Ra3VO5 [I4/mcm]
functional: r2SCAN+U
magnitude of the spin contribution to the vanadium magnetic moment in the presence of SOC: 0.72 μB

Zr11Co4Zn9 [Cmmm]
functional: r2SCAN
Co magnetic moment: 0.17 μB